Calculated properties

| Formula | Symmetry | Functional | Result |
|---|---|---|---|
| Pb₂CdTeO₆ | R3̄ | HSE06 | volume of the conventional unit cell (hexagonal axes) 423.9 Å³; number of atoms in the cell 30 |
| Cs₂ScHfO₃N | P2₁/m | r²SCAN+rVV10 | volume of the conventional unit cell 305.9 Å³; number of atoms in the cell 16; volume per atom 19.12 Å³ |
| LaNbO₄ | P4̄m2 | GGA-PBE | volume of the conventional unit cell 76.98 Å³; number of formula units Z 1 |
| Na2(N3)F | C2/c | r²SCAN | volume of the conventional unit cell (Z = 4) 311.5 Å³ |
| ordered WNbGe₀.₅Si₃.₅ | P4mm | r²SCAN+D3(BJ)-ATM | volume of the conventional unit cell 168.7 Å³; number of atoms in the cell 12 |
| ordered Cs₀.₅RbNa₁.₅As | R3̄m | HSE06 | volume of the conventional unit cell (hexagonal axes, 24 atoms) 924.2 Å³ |
| Ti₅NiGa₄ | P4/mmm | MACE-MPA-0 (machine-learned potential) | volume of the conventional unit cell 152.0 Å³; number of formula units Z 1 |
| fcc Sn | - | GGA-PBEsol | volume of the conventional unit cell (4 atoms) 106.0 Å³ |
| Cu6AsPS8 | Pm | GGA-PBE | volume of the conventional unit cell (Z = 1) 293.0 Å³ |
| CsKSb₂SSe₃ | P1 | LAK | volume of the conventional unit cell 299.2 Å³; number of formula units Z 1; volume per atom 37.40 Å³ |
| Li₂LuYTe₄ | P3̄m1 | r²SCAN+rVV10 | volume of the conventional unit cell 221.7 Å³; number of atoms in the cell 8; volume per atom 27.71 Å³ |
| K₂Ga₇Te | R3̄m | r²SCAN+rVV10 | volume of the conventional unit cell (hexagonal axes) 1701 Å³; number of formula units Z 6 |
| Ca3GeN3 | R-3 | r²SCAN | volume of the conventional unit cell (hexagonal axes) 681.3 Å³; number of formula units Z 6 |
| InGaBi2 | P4/mmm | r²SCAN | volume of the conventional unit cell 109.9 Å³; number of formula units Z 1; volume per atom 27.47 Å³ |
| Li2CoSnO4 | P2/c | r²SCAN+U | volume of the conventional unit cell 158.6 Å³; number of atoms in the cell 16; volume per atom 9.910 Å³ |
| ordered AuAl₀.₅Ga₀.₅Se₂ | I4̄ | PET-OMAD-S (machine-learned potential) | volume of the conventional unit cell (16 atoms) 384.8 Å³ |
| Na₂Se₂S | Cmc2₁ | r²SCAN+rVV10 | volume of the conventional unit cell 464.4 Å³; number of atoms in the cell 20 |
| DyWN₂ | C2/m | r²SCAN | volume of the conventional unit cell (Z = 4) 241.4 Å³ |
| half-Heusler SmPtSb | - | r²SCAN | volume of the conventional unit cell 296.2 Å³; number of formula units Z 4 |
| CrFePd₁₄ | P4/mmm | r²SCAN | volume of the conventional unit cell 236.0 Å³; number of atoms in the cell 16 |
| GaAl₅PSb₅ | Pm | GGA-PBE | volume of the conventional unit cell 341.2 Å³; number of formula units Z 1 |
| MgHf₄N₅ | I4/m | GGA-PBEsol | volume of the conventional unit cell (Z = 2) 223.7 Å³ |
| ScHfAu₄ | C2/m | r²SCAN | volume of the conventional unit cell 219.5 Å³; number of formula units Z 2; volume per atom 18.29 Å³ |
| Fr₂Ba₂AsP | P4mm | r²SCAN+rVV10 | volume of the conventional unit cell 262.1 Å³; number of formula units Z 1; volume per atom 43.68 Å³ |